Calculated properties

Q: What does AM05 give for KNaZn2P2 (P4mm)?
A: The unit cell volume is 125.6 Å³ and the number of atoms in the cell is 6.

Q: What does MS0 give for ZnHfN2 (#156)?
A: The volume of the conventional unit cell is 47.83 Å³ and the number of atoms in the cell is 4.

Task: estimate the PBEsol result for Ti6PdSn (#143).
Answer: cell volume 394.0 Å³ and number of atoms in the cell 24

Q: What does r2SCAN give for Sc3Ni2Ga3 (#189)?
A: The volume of the unit cell (8 atoms) is 132.6 Å³ and the volume per atom is 16.58 Å³.

Q: What does HSE06 give for RbCa2TaO5 (#71)?
A: The volume of the conventional unit cell (18 atoms) is 263.6 Å³.

Task: estimate the r2SCAN result for Ni2AlO4 (Fd-3m).
Answer: volume of the conventional unit cell 529.8 Å³ and number of atoms in the cell 56

Q: What does r2SCAN+rVV10 give for ZnGa2GeN4 (#31)?
A: The volume of the unit cell is 181.3 Å³ and the number of formula units Z is 2.

Task: estimate the r2SCAN result for LaRu4Sb12 (#204).
Answer: unit cell volume (Z = 2) 814.0 Å³